First-principles data

PBE predicts that tetragonal TiWO₅ (I4mm) has a unit cell volume (14 atoms) of 248.7 Å³ and a volume per atom of 17.76 Å³.
SevenNet-0 (machine-learned potential) predicts that orthorhombic ZrNiGe (Pnma) has a unit cell volume (12 atoms) of 190.3 Å³ and a volume per atom of 15.86 Å³.
r²SCAN gives zinc-blende GeC (F-43m) a unit cell volume of 96.60 Å³ and a number of atoms in the cell of 8.
r²SCAN predicts that Ge5C3 (I-42m) has a unit cell volume of 228.3 Å³ and a number of formula units Z of 2.
PBEsol predicts that hexagonal Nb₂GeAs (P6₃/mmc) has a unit cell volume of 141.4 Å³ and a number of atoms in the cell of 8.
SOGGA gives hexagonal AsTeF (P6₃mc) a unit cell volume (6 atoms) of 126.4 Å³.
PBE predicts that In2AlPAs2 (Imm2) has a unit cell volume (Z = 2) of 315.8 Å³.
PBEsol gives Co4Pd3Ir (Immm) a unit cell volume of 201.4 Å³ and a number of atoms in the cell of 16.
PBEsol gives magnesium monoxide a unit cell volume of 74.84 Å³, a number of atoms in the cell of 8 and a volume per atom of 9.355 Å³.
r²SCAN+rVV10 predicts that rhombohedral trithorium tetranitride (R3̄m) has a unit cell volume (hexagonal axes) of 353.4 Å³ and a number of atoms in the cell of 21.
r²SCAN+SOC predicts that Sc4As3S (Cmmm) has a unit cell volume (Z = 2) of 317.2 Å³.
r²SCAN predicts that Sr2Cu2In (Immm) has a unit cell volume of 255.3 Å³ and a number of atoms in the cell of 10.